{"compound": "Cr5Al2CN2", "space_group": "R-3m", "method": "DFT (PBEsol)", "remark": "not the ground state", "total magnetic moment [μB/formula unit]": 5.32}
{"compound": "LiNbO3-type LiUO3", "method": "r2SCAN+U", "magnetic moment [μB/formula unit]": 0.00}